First-principles data

With r2SCAN+rVV10, we obtain for Ba3Pd2Sb3 (Cmcm) a reflectance at 450 nm of 36 %, a reflectance at 550 nm of 31 %, a reflectance at 633 nm of 31 % and a reflectance at 650 nm of 30 %.